First-principles data

Pd4BiSb12 (Im-3), temperature: 30 / PET-MAD, anharmonic (SCPH), on a structure that the potential relaxed and DFT didn't / vibrational entropy at 30 K by SCPH in a learned potential: 88 J/(mol K) / temperature from which it is stable by SCPH in a learned potential: 60 K